Calculated properties

Compound	Symmetry	Theory	Remark	Result
Cs2KMnF6	I4/mmm	r2SCAN+U	the magnetic order is undecided	magnetic moment per formula unit 4.0 μB
K2Mn3V2O8(OH)2	C2/m	r2SCAN+U	-	total magnetization per formula unit 0.00 μB
Ca2CoAlO5	Ima2	PBE+U	-	net magnetic moment 0.00 μB per formula unit
Fe6CoNi5	P2/m	DFT (PBEsol)	another spin order may be lower	total spin moment 19.76 μB per formula unit
Mn3Ni6InGa2	P-3m1	DFT (PBE)	another spin order may be lower	magnetic moment per formula unit 12.27 μB
CuSn2ZnO4	P4/nmm	r2SCAN+D3(BJ)	doubtful	magnetic moment per formula unit 0.3 μB
MnHgSeTe	Cm	DFT-LDA	-	magnetic moment 0.00 μB/formula unit
CuMoO4-III	-	HSE12	not the ground state	total magnetic moment per formula unit 1.00 μB
Sr4AsI5	C2/m	HSE06 hybrid DFT	-	net moment per formula unit 0.00 μB
KFeCl4	P2_1/c	r2SCAN+U+rVV10	-	magnetic moment 0.00 μB/formula unit
TaCo4Au	F-43m	vdW-DF-C09	doubtful	total moment μ_tot 2.63 μB per formula unit
FePd	R-3m	DFT (PBEsol)	-	total spin moment 3.21 μB per formula unit
LaAu2Si2	I4/mmm	r2SCAN meta-GGA	-	total spin moment per formula unit 0.00 μB
Ba3In2O5Cl2	I4/mmm	r2SCAN+rVV10	-	total magnetization per formula unit 0.00 μB
ThCu4Au	F-43m	r2SCAN meta-GGA	-	net moment per formula unit 0.00 μB
stannite Cu2ZnGeTe4	-	r2SCAN+rVV10	-	total magnetic moment 0.00 μB/formula unit
Ir2PbB2	Fddd	DFT (PBE)	-	net magnetic moment 0.00 μB per formula unit
Mn3Ga5	Pmmm	DFT (PBEsol)	another spin order may be lower	net moment 7.53 μB/formula unit
Bi31TcAs16TeS31	Pm	r2SCAN+rVV10	the magnetic order is undecided	magnetic moment 0.00 μB/formula unit
EuAuIn2	Cmcm	r2SCAN meta-GGA	-	total spin moment 7.07 μB per formula unit
TiCo4Ir	F-43m	mBEEF	doubtful	magnetic moment per formula unit 6.38 μB
CsNdZnTe3	Cmcm	r2SCAN meta-GGA	4f moments left out	total spin moment per formula unit 0.00 μB
Cu2BeBS4	I-4	DFT (PBE)	-	total magnetic moment 0.00 μB per formula unit
SrCa(O2)2	P2_1/c	HSEsol	-	magnetic moment 0.00 μB per formula unit
KSmF4	Pnma	r2SCAN+SOC	other calculations of this phase find no net moment	net moment per formula unit 4.98 μB
Mn6Co6BP5	P-62m	r2SCAN meta-GGA	the magnetic order is undecided	total magnetic moment 21.77 μB per formula unit
Mg(SO3F)2·4H2O	C2/m	r2SCAN+rVV10	-	total magnetization per formula unit 0.00 μB
Ba3Mo2O7	I4/mmm	r2SCAN+rVV10	-	magnetic moment 0.00 μB/formula unit
NdYbHf2Si8C3N11	P1	r2SCAN meta-GGA	4f moments left out	total magnetic moment 0.00 μB per formula unit
SrPbSe2	R-3m	r2SCANh	-	magnetic moment 0.00 μB/formula unit
BaCu2SnS4	P3_121	r2SCAN+rVV10	-	total spin moment 0.00 μB per formula unit
Nd4OS4Cl2	Cmc2_1	r2SCAN+rVV10	4f moments left out	net magnetic moment 0.00 μB/formula unit